DFT results

1. LiCaAlAs2 (space group Pmmm): DFT-PBE cell volume (5 atoms) 134.6 Å³
2. NiAgCu2In2 (space group P3m1): DFT-r2SCAN unit cell volume (6 atoms) 92.02 Å³
3. Y3PdSi3 (space group C2/m): DFT-r2SCAN conventional cell volume 573.7 Å³, number of atoms in the cell 28
4. WSSe (space group P-3m1): PET-OMat-S+D3(BJ) (machine-learned potential) unit-cell volume (Z = 4) 225.2 Å³
5. SrAuBiSe3 (space group P2_1/m): PET-MAD-S 1.6+D3(BJ) (machine-learned potential) cell volume 312.1 Å³, number of formula units Z 2
6. SrZnSSe (space group R3m): B1WC unit cell volume (hexagonal axes) 265.9 Å³, number of atoms in the cell 12, volume per atom 22.15 Å³
7. rhombohedral antimony (space group R-3m): PET-MAD-S 1.6 (machine-learned potential) unit cell volume (hexagonal axes) 190.2 Å³, number of atoms in the cell 6
8. Y2Pt2In (space group P4/mbm): DFT-r2SCAN volume of the conventional unit cell 219.8 Å³, number of atoms in the cell 10, volume per atom 21.98 Å³
9. Rb2NaSbCl6 (space group Fm-3m): DFT-PBEsol volume of the conventional unit cell (40 atoms) 1200 Å³
10. MgPd2 (space group Fd-3m): MACE-MPA-0 (machine-learned potential) cell volume V 414.6 Å³, number of atoms in the cell 24
11. Pd6Ga2P (space group P-62m): DFT-r2SCAN unit-cell volume 131.0 Å³, number of atoms in the cell 9
12. MoN (space group Cmcm): DFT-PBEsol volume of the unit cell 157.0 Å³, number of formula units Z 8
13. Na5TlC12(BH4)2 (space group P-3m1): r²SCAN+rVV10 volume of the conventional unit cell (Z = 1) 317.0 Å³
14. NiAuSn2Bi4 (space group P3m1): r²SCAN+rVV10 conventional cell volume 1952 Å³, number of atoms in the cell 72
15. ZnGeS2 (space group P3m1): r²SCAN+rVV10 cell volume 81.22 Å³, number of formula units Z 1
16. C12H10Cl2N4Zn (space group C2/c): r²SCAN+rVV10 volume of the conventional unit cell (Z = 4) 1305 Å³, volume per atom 11.25 Å³
17. L10 CuNi (space group P4/mmm): MACE-MPA-0 (machine-learned potential) unit cell volume 22.93 Å³, number of formula units Z 1
18. LaCuSi (space group P63/mmc): DFT-r2SCAN unit cell volume (6 atoms) 129.1 Å³
19. SrMg2Au2Si2 (space group R-3m): PET-MAD-S 1.6 (machine-learned potential) volume of the unit cell (hexagonal axes, Z = 3) 436.3 Å³
20. rhombohedral Bi (space group R-3m): DFT-PBEsol cell volume V (hexagonal axes, 6 atoms) 206.6 Å³
21. InSn2 (space group I4/mmm): r²SCAN+SOC volume of the unit cell (6 atoms) 162.6 Å³
22. Ga4SbAs3 (space group Cm): optPBE-vdW unit cell volume 409.9 Å³, number of formula units Z 2, volume per atom 25.62 Å³
23. HfFeAuSi2 (space group I-4m2): WC cell volume 149.2 Å³, number of formula units Z 2
24. NaLuS2 (space group R-3m): r²SCAN+rVV10 volume of the unit cell (hexagonal axes, Z = 3) 255.1 Å³, volume per atom 21.26 Å³